Calculated properties

MoCs2Br2Cl4 [I4/mmm]
functional: r²SCAN+U+rVV10
electric field gradient V_zz at Cl: 11.0 ×10²¹ V/m²
asymmetry parameter η of the Cl EFG tensor: 0.58
absolute value of the nuclear quadrupole coupling constant of chlorine: 21.8 MHz
highest pure quadrupole resonance frequency of chlorine: 11.5 MHz